Calculated properties

1. CuGaMg₂S₄ (Pmn2₁): DD-RSH-CAM with spin-orbit coupling calculated energy gap 4.1 eV
2. C₃GaNSn₃ (Pm): PBEsol calculated energy gap 0.5 eV